Computed values

Formula & Symmetry & Theory & Result \\
\hline
YCoIn2 & Cmcm & PET-OMat-S (machine-learned potential) & cell volume (Z = 4) 335.0 Å³ \\
Hf$_{2}$Au$_{3}$Rh & P4mm, tetragonal & LDA & cell volume 101.6 Å³; number of atoms in the cell 6 \\
VF$_{2}$ (vanadium(II) fluoride) & P-31m, trigonal & r2SCAN+rVV10 & cell volume 106.8 Å³; number of atoms in the cell 9 \\
PtZr$_{2}$S$_{3}$Se$_{3}$ & P3m1, trigonal & rVV10 & cell volume (Z = 1) 209.7 Å³; volume per atom 23.30 Å³ \\
Zr2TiPd2Si3 & Cmc21 & HSE06 & cell volume (32 atoms) 515.1 Å³; volume per atom 16.10 Å³ \\
GdCo4C & P6/mmm & PBE+U & cell volume 146.5 Å³; number of formula units Z 2 \\
ScSbSe & P4/nmm & PBEsol & cell volume (Z = 2) 134.1 Å³ \\
B$_{5}$NP$_{4}$ & Cm, monoclinic & PBEsol & cell volume 206.6 Å³; number of atoms in the cell 20 \\
AgTeS & Pmn2$_{1}$, orthorhombic & r²SCAN & cell volume (6 atoms) 147.3 Å³ \\
MoPd$_{7}$ & I4/mmm, tetragonal & revTPSS & cell volume (16 atoms) 233.3 Å³ \\
Mg$_{16}$Sn$_{15}$O$_{45}$(NO$_{3}$) & R3, rhombohedral & r2SCANh & cell volume (hexagonal axes, 240 atoms) 2671 Å³ \\
zinc-blende GaP & F-43m & r2SCAN+D3(BJ) & cell volume 159.9 Å³; number of atoms in the cell 8 \\
Ag$_{8}$TeSe$_{2}$ & Cm, monoclinic & r²SCAN & cell volume 461.3 Å³; number of formula units Z 2 \\
gamma-InSe & R3m & PBE+D3(BJ) & cell volume (hexagonal axes) 351.8 Å³; number of atoms in the cell 12 \\
CsTcBr6 & R-3m & LDA & cell volume (hexagonal axes) 738.5 Å³; number of formula units Z 3 \\
ordered Cs$_{0.5}$Rb$_{1.5}$KAs & P3m1, trigonal & SevenNet-0 (machine-learned potential) & cell volume (8 atoms) 348.0 Å³ \\
BaZrSnO$_{5}$ & Amm2, orthorhombic & r²SCAN & cell volume (16 atoms) 225.0 Å³ \\
Fe$_{6}$Ga$_{2}$C & P4/mmm, tetragonal & PBEsol & cell volume 98.84 Å³; number of formula units Z 1; volume per atom 10.98 Å³ \\
fluorite-type titanium dihydride & - & r²SCAN & cell volume (Z = 4) 85.45 Å³ \\
MgTi$_{2}$C & R-3m, rhombohedral & PET-OMAD-S (machine-learned potential) & cell volume (hexagonal axes, 12 atoms) 179.8 Å³ \\
rock-salt thallium(I) iodide & - & optB88-vdW & cell volume (8 atoms) 350.6 Å³ \\
InAg$_{3}$ & I4/mmm, tetragonal & PET-OMat-S (machine-learned potential) & cell volume (Z = 2) 152.4 Å³ \\
Cs$_{2}$Cu$_{2}$CrTe$_{4}$ & C2/m, monoclinic & SevenNet-0 (machine-learned potential) & cell volume 566.7 Å³; number of atoms in the cell 18 \\
Sc3InN4 & Pm-3m & SevenNet-0 (machine-learned potential) & cell volume 95.08 Å³; number of atoms in the cell 8 \\
LaPdAu$_{2}$Zn$_{2}$ & Cmmm, orthorhombic & r²SCAN & cell volume (12 atoms) 229.9 Å³ \\
LiBaGaP$_{2}$ & I-4m2, tetragonal & r²SCAN & cell volume (10 atoms) 211.5 Å³ \\
Ru$_{5}$Ni$_{2}$ & R-3m, rhombohedral & PET-MAD-S 1.6 (machine-learned potential) & cell volume (hexagonal axes, Z = 3) 268.7 Å³ \\
delta-AgV$_{2}$O$_{5}$ & - & r²SCAN & cell volume 376.0 Å³; number of atoms in the cell 32 \\
TiCl$_{2}$ (titanium dichloride) & Fm-3m, cubic & PBE & cell volume 245.1 Å³; number of atoms in the cell 12; volume per atom 20.43 Å³ \\
ZrHf$_{2}$B$_{6}$ & P6/mmm, hexagonal & PBEsol & cell volume (9 atoms) 88.64 Å³ \\
Y$_{3}$ZrN$_{4}$ & Cmmm, orthorhombic & r²SCAN & cell volume (16 atoms) 221.3 Å³ \\
MgZn$_{2}$O$_{3}$ & P6$_{3}$mc, hexagonal & PBE+D3(BJ) & cell volume (12 atoms) 146.0 Å³ \\